DFT results

When Fr2RbBiF6 (#225) is calculated with PBEsol, the cell volume is 946.9 Å³, the number of formula units Z is 4 and the volume per atom is 23.67 Å³.
When Ag2Te (#64) is calculated with MACE-MPA-0 (machine-learned potential), the cell volume (12 atoms) is 295.6 Å³.
When Na3Sc2O4F (#166) is calculated with r2SCAN, the cell volume (hexagonal axes) is 350.7 Å³, the number of atoms in the cell is 30 and the volume per atom is 11.69 Å³.
We ran BEEF-vdW on LaAg3Zn (#8) and found that its cell volume is 223.7 Å³ and its number of atoms in the cell is 10.
When Ti3Pt2CoAl3 (#189) is calculated with LDA, the cell volume (9 atoms) is 130.4 Å³.
When Li2HgSiO4 (#121) is calculated with r2SCAN, the cell volume is 177.1 Å³ and the number of formula units Z is 2.
When NaZn4Bi2 (#166) is calculated with PBE, the cell volume (hexagonal axes, 21 atoms) is 463.6 Å³.
We ran r2SCAN on V3CoNi12 (#123) and found that its cell volume (16 atoms) is 173.8 Å³.
When BaPbSn2O6 (#25) is calculated with PBEsol, the cell volume is 139.1 Å³ and the number of formula units Z is 1.
We ran PET-OMat-S (machine-learned potential) on Mg2Be4Se3Te3 (#156) and found that its cell volume is 279.7 Å³ and its number of formula units Z is 1.
When MnPtBe4 (#216) is calculated with r2SCAN, the cell volume is 235.9 Å³, the number of atoms in the cell is 24 and the volume per atom is 9.830 Å³.
We ran r2SCAN+rVV10 on OsC4O4 (Ibam) and found that its cell volume (Z = 4) is 545.0 Å³.
We ran SevenNet-0 (machine-learned potential) on NbWC (P4/nmm) and found that its cell volume (6 atoms) is 78.39 Å³.
We ran r2SCAN on Hf4AlB2Te (#187) and found that its cell volume (8 atoms) is 146.4 Å³.
When α-AgF2 is calculated with r2SCAN, the cell volume is 167.2 Å³ and the number of atoms in the cell is 12.
When ThCdAsN (R-3m) is calculated with r2SCAN, the cell volume (hexagonal axes, Z = 6) is 502.6 Å³.
When FePtCu2 (P4mm) is calculated with PBEsol, the cell volume is 49.56 Å³ and the number of formula units Z is 1.
When Ti4Mn3Rh (#47) is calculated with r2SCAN, the cell volume is 109.7 Å³ and the number of atoms in the cell is 8.
When In4AlAs5 (#119) is calculated with PBEsol, the cell volume (20 atoms) is 540.9 Å³.
We ran r2SCAN on BaCu2Si (#160) and found that its cell volume (hexagonal axes, Z = 3) is 259.4 Å³.
When Pb (Im-3m) is calculated with r2SCAN, the cell volume is 61.33 Å³ and the number of atoms in the cell is 2.
When TmCo3Ag2 (#191) is calculated with PBEsol, the cell volume (6 atoms) is 93.31 Å³.
When ZrTiSe2S2 (#10) is calculated with rVV10, the cell volume is 136.8 Å³ and the number of atoms in the cell is 6.
We ran PBE on LaPbAlHfO6 (#216) and found that its cell volume is 503.0 Å³ and its number of atoms in the cell is 40.
When Ge5S4Te (C2/m) is calculated with r2SCAN, the cell volume is 430.3 Å³ and the number of formula units Z is 2.
When BAl2P2As (#44) is calculated with PBE, the cell volume is 220.9 Å³ and the number of formula units Z is 2.
When Y11W12SiO48 (P1) is calculated with r2SCAN+U, the cell volume is 929.5 Å³ and the number of formula units Z is 1.
When TiWAlC (#186) is calculated with MACE-MPA-0 (machine-learned potential), the cell volume is 107.0 Å³ and the number of atoms in the cell is 8.
We ran LDA on Zr2CS MAX phase and found that its cell volume (Z = 2) is 117.5 Å³.
We ran PBE on HfTiO4 (#166) and found that its cell volume (hexagonal axes) is 184.4 Å³ and its number of atoms in the cell is 18.
We ran MACE-MPA-0 (machine-learned potential) on Sr2ScTaO6 (#123) and found that its cell volume (10 atoms) is 137.2 Å³.
We ran SCAN on Na3AuO (#221) and found that its cell volume is 93.04 Å³ and its number of atoms in the cell is 5.